Computed values

compound  space group  functional  remark  result
NpAs  Fm-3m  r²SCAN  -  cell volume (8 atoms) 203.5 Å³
ilmenite CdTiO3  -  r²SCAN  -  conventional cell volume (hexagonal axes, 30 atoms) 354.6 Å³
monoclinic Bi4AsTe4Cl  C2/m  PET-OMat-S+D3(BJ) (machine-learned potential)  -  cell volume V (20 atoms) 627.9 Å³
monoclinic K2Sr2NpO6  C2/m  r²SCAN+U  -  cell volume 417.8 Å³; number of formula units Z 2
orthorhombic HfZrTi2O8  Amm2  MACE-MPA-0 (machine-learned potential)  -  volume of the conventional unit cell 261.6 Å³; number of atoms in the cell 24; volume per atom 10.90 Å³
tetragonal ordered ZnSe0.8Te0.2  I-4m2  GGA-PBEsol  -  unit cell volume (20 atoms) 467.3 Å³
orthorhombic Co3Pb  Cmcm  SOGGA11  -  cell volume V (16 atoms) 235.8 Å³
orthorhombic Ge2ZrSnO6  Amm2  GGA-PBEsol  -  volume of the conventional unit cell 270.1 Å³; number of atoms in the cell 20
trigonal Pb2InSe2Br  P3m1  r²SCAN+rVV10  -  unit cell volume (6 atoms) 185.0 Å³
rhombohedral Ge3Si  R-3  r²SCANh  -  unit cell volume (hexagonal axes) 477.8 Å³; number of formula units Z 6
tetragonal ZrHfO4  P4/mmm  GGA-PBEsol  -  conventional cell volume 64.55 Å³; number of formula units Z 1; volume per atom 10.76 Å³
scheelite-type AgReO4  -  r²SCAN+rVV10  -  conventional cell volume 323.0 Å³; number of atoms in the cell 24
tetragonal LiPa3O8  I4/mmm  r²SCAN  -  unit cell volume (Z = 4) 603.4 Å³
L12 Pt3Fe  Pm-3m  r²SCAN  not the ground state  unit cell volume 58.93 Å³; number of formula units Z 1
orthorhombic KNaTaNbO6  Pmmm  HSE  -  volume of the conventional unit cell 124.2 Å³; number of formula units Z 1
tetragonal ordered Hf0.5Ti0.5Al  I4/mmm  r²SCAN  -  unit cell volume 139.0 Å³; number of atoms in the cell 8
rock-salt BaO  -  GGA-PBEsol  -  unit cell volume (Z = 4) 165.4 Å³; volume per atom 20.67 Å³
half-Heusler TiIrAs  F-43m  PET-OMAD-S (machine-learned potential)  -  unit-cell volume 203.1 Å³; number of formula units Z 4
SnRuAs2  R3m  TPSS  -  cell volume (hexagonal axes) 292.8 Å³; number of formula units Z 3; volume per atom 24.40 Å³
tetragonal SrTiO3  -  GGA-PBE  -  cell volume V (20 atoms) 246.0 Å³
W3MoSe8  Pmm2  CHGNet 0.3.0+D3(BJ) (machine-learned potential)  -  unit-cell volume 239.6 Å³; number of atoms in the cell 12; volume per atom 19.96 Å³
trigonal PtSb2  P-3m1  LDA  -  unit cell volume (Z = 1) 68.28 Å³
orthorhombic Fe2Pd3Pt2Ni  Amm2  r²SCAN  -  unit-cell volume (16 atoms) 222.9 Å³; volume per atom 13.93 Å³
tetragonal Rb5I4Br  I4/m  r²SCAN+rVV10  -  unit cell volume 939.4 Å³; number of formula units Z 2
PbSnBrCl3  Cmcm  r²SCAN+rVV10  -  volume of the unit cell (Z = 4) 831.8 Å³
orthorhombic Mg6SiGe2  Immm  PBE+D3(BJ)  -  unit cell volume (Z = 2) 381.2 Å³
monoclinic PbFe2Te4  C2/m  r²SCAN+rVV10  -  cell volume (Z = 2) 431.9 Å³
MgSiN2  Cm  LDA  -  unit cell volume 168.0 Å³; number of formula units Z 4
CaIrAu  Imma  r²SCAN  -  unit-cell volume (Z = 4) 231.3 Å³
tetragonal TaCuPt6  P4/mmm  GGA-PBEsol  -  volume of the unit cell 118.2 Å³; number of atoms in the cell 8; volume per atom 14.77 Å³
trigonal VMnCo3Sn  P3m1  r²SCAN  -  unit-cell volume 77.10 Å³; number of formula units Z 1
hexagonal ZrN  P-62m  r²SCAN  -  conventional cell volume 79.22 Å³; number of formula units Z 3